At the DFT (r2SCAN) level, Zr2Ni9Sb (P4/mmm, #123) shows a Sb NQCC (absolute value) of 47.5 MHz and a Sb NQR frequency ν_NQR (highest line) of 14.2 MHz. At the DFT (r2SCAN) level, Mg2RuH4 (Cmcm, #63) shows a phonon free energy Fph(50 K) of 131 meV atom⁻¹, a phonon free energy Fph(100 K) of 130 meV atom⁻¹, a phonon free energy Fph(200 K) of 124 meV atom⁻¹, a phonon free energy Fph(298 K) of 113 meV atom⁻¹, a phonon free energy Fph(600 K) of 52 meV atom⁻¹ and a phonon free energy Fph(1000 K) of -75 meV atom⁻¹. At the hybrid DFT (HSE06) level, Na2CdAcF8 (Pmmm, #47) shows a largest unsigned sphere-projected magnetic moment among fluorine sites of 0.48 μB. According to r2SCAN+rVV10, Pd(NO3)2 (P21/c) has a formation energy of -0.35 eV per atom. In the lab, Pd(NO3)2 (phase not stated) shows a formation enthalpy of -272 kJ/mol (298 K, anhydrous). According to DFT (r2SCAN), CaAl5 (P6/mmm, #191) has a formation energy of -0.14 eV per atom. According to hybrid DFT (HSE06), Zr at the La position (Zr_{La}) in La3AlO6 (Cmc2_1, #36) (8b site (0.19, 0.39, 0.04)) (remark: further charges may be stable) has a (-/+) CTL above the VBM of 5.01 eV and a (-/+) CTL below the CBM of 0.79 eV. According to r2SCAN+U, Li2NiW2O8 (P-1) has a formation energy of -2.18 eV per atom. At the DFT (r2SCAN) level, EuRuOsP2 (I-4m2, #119) shows a net magnetic moment μ of 1.37 Bohr magnetons per atom. At the r2SCAN+rVV10 level, P-6m2 NbN(10-10) on P63mc AlN(10-10) shows a shortest interatomic distance across the interface of 1.54 Å and an interfacial dipole shift of 0.645 eV. At the DFT (r2SCAN) level, CuFeS2 (I-42d, #122) shows a TN of 718 K, a mean-field transition temperature TMF of 1130 K, a Weiss temperature of -1130 K, a magnon bandwidth of 150 meV, a maximum magnon velocity of 60 km/s and a magnon velocity (minimum) of 35 km/s. In the lab, CuFeS2 (I-42d) shows a Néel temperature of 853 K (chalcopyrite). According to DFT (r2SCAN), Y6GeSe2S3 (C2/m, #12) has an interband imaginary permittivity ε″ at 3 eV of 5.5 and an interband imaginary permittivity ε″ at 5 eV of 4.8. According to DFT (r2SCAN), Sc3AuZn2 (P4/mmm, #123) has a Fermi-level density of states g(EF) in the presence of SOC of 0.65 per eV per atom. At the DFT (r2SCAN) level, SrGaNbO5 (C2/c, #15) shows an atomic volume of 13.7 Å^3/atom. At the DFT (r2SCAN) level, LiSr3As2H (Pnma) shows a formation energy of -1.18 eV per atom. At the HSE06+D3 level, CdBeTe2 (Pna2_1, #33) shows a net magnetic moment μ of 0.00 Bohr magnetons per atom. According to hybrid DFT (HSE06), C8H34Al2N6O16P4 (P-1) has a calculated band gap of 7.16 eV. According to r2SCAN+rVV10, Pd(110) on top of BeS(110) has a shortest interatomic distance across the interface of 2.27 Å and an interfacial dipole shift of -0.210 eV. At the r2SCAN+rVV10 with HSE06 band edges level, a LiGa(111) contact on Sm2O2S(0001) (remark: this method failed a lab check: a barrier's change between two metals on one substrate; 4f levels left out) shows an electron Schottky barrier of 0.629 eV and a hole Schottky barrier of 3.30 eV. According to r2SCAN+rVV10, a-Ge0.43Se0.2Te0.2S0.17 (remark: a learned potential made the glass) has a density (d) of 4.563 g cm⁻³, an elastic modulus (E) of 24.511 GPa, an average number of nearest neighbors per atom of 2.830, a mean bond length ⟨d⟩ of 2.475 Å and a formation energy E_f of -0.101 eV per atom. At the GW (G0W0 from r2SCAN) level, KMnCl3 (P4/mbm) shows a calculated smallest direct band-gap energy Eg,dir of 6.33 eV, a calculated Eg (with SOC) of 6.28 eV, a quasiparticle weight at the valence band maximum of 0.73 and a Z factor at the conduction band edge of 0.82. At the HISS level, Hf6NiAs2 (P-62m, #189) (constrained to the Ti6NiAs2 lattice) shows a calculated band gap of 0.00 eV. At the r2SCAN+rVV10 level, Tl6MgBr8 (Fm-3m, #225) shows an average electron effective mass of 0.32 m_e. According to DFT (r2SCAN), InSn2S4 (Cmmm) has a theoretical density of 4.71 g cm⁻³, a signed distance to the hull of all other phases (positive above) of 58 meV atom⁻¹, an energy of cohesion of 3.49 eV per atom and an electronic DOS g(EF) of 0.26 per eV per atom. At the r2SCAN+rVV10 level, C3H8ON2 (Fdd2) shows a N NQCC (absolute value) of 4.61 MHz and a N NQR frequency ν_NQR (highest line) of 3.80 MHz. According to AM05, spinel-type K2Zn(CN)4 has an isotropic shear modulus of 4.86 GPa, an isotropic Young's modulus of 13.1 GPa, an isotropic Poisson ratio ν of 0.352, a c11 of 22.9 GPa, a c12 of 10.8 GPa and a c13 of 10.8 GPa. At the r2SCAN+rVV10 level, P63/mmc Ti3Al(0001) on I-42d SiO2(101) shows a shortest interatomic distance across the interface of 1.97 Å. At the DFT-PBEsol level, AlNbO4 (P2/c, #13) shows a formation energy of -2.88 eV per atom. At the r2SCAN+rVV10 level, K3Ac3NpS8 (R-3m, #166) shows a separation of the two highest valence bands in the VBM spin channel of 0.05 eV. At the DFT (r2SCAN) level, Na2SrPaF8 (I-4m2, #119) shows a calculated smallest direct band-gap energy Eg,dir of 0.89 eV. According to DFT (r2SCAN), Sr2ScTaO6 (Fm-3m) has an O NQR frequency ν_NQR (highest line) of 0.141 MHz. At the Boltzmann equation in PET-MAD, on a structure that the potential relaxed and DFT didn't, with Ge's mass set to 31 level, Pt2GeP2S (P2_1, #4) (temperature: 300, mass of: Ge, mass: 31.0) shows a wave-like tunneling fraction of κL at room temperature from the Boltzmann transport equation with a machine learning potential and one element's atomic mass altered of 0.15 %, a MLP-BTE ratio of four-phonon to total scattering for heat-conducting modes at room temperature, with the mass of one atomic species altered of 3.8 %, a phonon MFP at 50% κL accumulation at room temperature from the MLIP-based BTE with the atomic mass of one element modified of 179.0 nm, an a-axis phonon thermal conductivity κph at room temperature (Boltzmann transport, machine-learned force field, one element's mass artificially changed) of 33.27 W/mK, a b-axis lattice thermal conductivity κ_lat at room temperature with mass substitution on one element (machine-learned interatomic potential, phonon BTE) of 33.53 W/mK and a c-axis lattice thermal conductivity κl at room temperature from Boltzmann transport with a machine-learning force field (MLFF) and a modified mass for one atomic species of 32.37 W/mK. According to DFT (r2SCAN), Hg2Cd3SeS4 (Imm2, #44) has a net magnetic moment μ of 0.00 Bohr magnetons per atom.